Calculated properties

| Crystal | Symmetry | Method | Result |
|---|---|---|---|
| Ti3PdC | Cmcm | r²SCAN | V<sub>zz</sub> at the Pd nucleus 5.56 ×10²¹ V/m²; Pd-site field-gradient asymmetry parameter 0.41; magnitude of e²qQ/h at the Pd site 88.7 MHz; Pd NQR frequency ν<sub>NQR</sub> (highest line) 25.8 MHz; V<sub>zz</sub> at the C nucleus 0.36 ×10²¹ V/m²; C-site field-gradient asymmetry parameter 0.07 |
| CoNi<sub>4</sub>Zn | P4/mmm, No. 123 | r²SCAN | V<sub>zz</sub> at the Co nucleus -0.32 ×10²¹ V/m²; Co-site field-gradient asymmetry parameter 0.00; magnitude of e²qQ/h at the Co site 3.27 MHz; Co NQR frequency ν<sub>NQR</sub> (highest line) 0.700 MHz; V<sub>zz</sub> at the Zn nucleus -2.57 ×10²¹ V/m²; Zn-site field-gradient asymmetry parameter 0.00 |
| LaPdZn<sub>4</sub> | Pmma, No. 51 | r²SCAN | V<sub>zz</sub> at the La nucleus -4.55 ×10²¹ V/m²; La-site field-gradient asymmetry parameter 0.58; magnitude of e²qQ/h at the La site 22.6 MHz; La NQR frequency ν<sub>NQR</sub> (highest line) 4.68 MHz; V<sub>zz</sub> at the Pd nucleus 10.3 ×10²¹ V/m²; Pd-site field-gradient asymmetry parameter 0.40 |
| VRh2Al3 | P4/mmm | r²SCAN | V<sub>zz</sub> at the V nucleus 4.48 ×10²¹ V/m²; V-site field-gradient asymmetry parameter 0.00; magnitude of e²qQ/h at the V site 5.63 MHz; V NQR frequency ν<sub>NQR</sub> (highest line) 1.21 MHz; V<sub>zz</sub> at the Rh nucleus 0.25 ×10²¹ V/m²; Rh-site field-gradient asymmetry parameter 0.00 |